Calculated properties

Crystal & Space group & Functional & Result \\
\hline
TlCdF3 fluoroperovskite & Pm-3m & HSEsol & unit cell volume (5 atoms) 84.10 Å³; volume per atom 16.82 Å³ \\
B1 CaTe & - & AM05 & unit cell volume (8 atoms) 252.4 Å³ \\